crystal  space group  functional  result
HfW2MoO8  No. 10  DFT (PBEsol)  unit cell volume (12 atoms) 137.2 Å³
CaCrO(AsO4)  No. 19  r2SCAN+U  cell volume 383.0 Å³; number of atoms in the cell 32
Ta2VS6  No. 8  r2SCAN+rVV10  unit cell volume (Z = 2) 345.4 Å³; volume per atom 19.19 Å³
Sr2BiSbO6  No. 148  SCAN+rVV10  volume of the unit cell (hexagonal axes) 440.8 Å³; number of formula units Z 3; volume per atom 14.69 Å³
K2La2MnTe5  No. 8  r2SCAN meta-GGA  unit-cell volume (Z = 4) 1493 Å³; volume per atom 37.32 Å³
Cs4IrO4  C2/m  r2SCAN meta-GGA  conventional cell volume (Z = 2) 446.8 Å³
Sr2Si3O8  C2/m  DFT (PBEsol)  unit cell volume 293.1 Å³; number of atoms in the cell 26
InAl5  No. 123  r2SCAN meta-GGA  unit-cell volume (Z = 1) 105.6 Å³; volume per atom 17.60 Å³
LaBiOSe2  No. 129  r2SCANh  unit cell volume (Z = 2) 252.0 Å³
CuSiP2  I-42d  SG4  unit cell volume (16 atoms) 278.1 Å³; volume per atom 17.38 Å³
Co2NiAl3  No. 65  HSE06 hybrid DFT  unit cell volume (12 atoms) 140.2 Å³
BaZnSi  P63/mmc  r2SCAN meta-GGA  unit cell volume 161.3 Å³; number of formula units Z 2; volume per atom 26.89 Å³
Ge2Te3  C2  HSE06+D3  volume of the conventional unit cell 625.8 Å³; number of formula units Z 4
InGaNSb  No. 25  DFT-LDA  unit cell volume 81.35 Å³; number of formula units Z 1
Ti3Nb2Ga  No. 164  r2SCAN meta-GGA  volume of the unit cell 101.4 Å³; number of formula units Z 1
Au2CuPbTe4  No. 121  HSE06 hybrid DFT  cell volume V (Z = 2) 496.6 Å³; volume per atom 31.04 Å³
Ag4Al3InSe8  No. 5  HSE06 hybrid DFT  cell volume (32 atoms) 818.5 Å³
NaSn2As2  No. 166  DFT (PBEsol)  unit cell volume (hexagonal axes, Z = 3) 381.9 Å³
Na3ZnH5  No. 140  r2SCAN meta-GGA  volume of the unit cell (36 atoms) 441.4 Å³
cubic CsPbF3  Pm-3m  r2SCAN meta-GGA  unit cell volume 112.9 Å³; number of atoms in the cell 5
Al2InB3Sb6  No. 8  PET-OMat-S (machine-learned potential)  unit cell volume 599.2 Å³; number of atoms in the cell 24; volume per atom 24.97 Å³
Ag2ZnGeSeS3  No. 8  DFT (PBEsol)  cell volume 345.6 Å³; number of atoms in the cell 16; volume per atom 21.60 Å³
BiOI  No. 12  r2SCAN+D3(BJ)  cell volume V (Z = 4) 321.6 Å³
ScRh2PtB  No. 123  MS0  volume of the conventional unit cell 69.52 Å³; number of atoms in the cell 5
RuIrO4  No. 109  SevenNet-0 (machine-learned potential)  unit-cell volume 261.3 Å³; number of atoms in the cell 24
LiCuAg3Zn4  No. 44  r2SCAN+SOC  unit cell volume (Z = 2) 264.0 Å³
InGa2AlO6  No. 146  AM05  volume of the unit cell (hexagonal axes) 309.2 Å³; number of formula units Z 3
La3MoO6  No. 14  r2SCAN meta-GGA  unit cell volume (Z = 2) 303.8 Å³
Ni3Ag3Sn2  P4mm  MACE-MPA-0 (machine-learned potential)  unit cell volume 129.2 Å³; number of formula units Z 1
V2Mo3O12  No. 60  r2SCAN+U  volume of the unit cell 1129 Å³; number of atoms in the cell 68; volume per atom 16.60 Å³
TiNbS4  No. 14  PET-OMat-S (machine-learned potential)  volume of the unit cell 235.9 Å³; number of atoms in the cell 12
KAuS  No. 63  r2SCAN meta-GGA  cell volume 331.0 Å³; number of formula units Z 4